Computed values

monoclinic MgZnS2 (space group Cm) | r2SCAN | highest LO frequency of the IR-active modes 418 1/cm
α-PbO (space group P4/nmm) | r2SCAN and r2SCAN+rVV10 | highest LO frequency of the IR-active modes 491 1/cm
rhombohedral AuGaO2 (space group R-3m) | r2SCAN | highest LO frequency of the IR-active modes 693 1/cm
triclinic Sc(NH3)Cl3 (space group P-1) | r2SCAN and r2SCAN+rVV10 | highest LO frequency of the IR-active modes 3506 1/cm
yavapaiite (potassium iron(III) sulfate) | r2SCAN+U and HSE06 | highest LO frequency of the IR-active modes 1286 1/cm
orthorhombic nickel aluminate (NiAl2O4) (space group Imma) | PBEsol+U | highest LO frequency of the IR-active modes 801 1/cm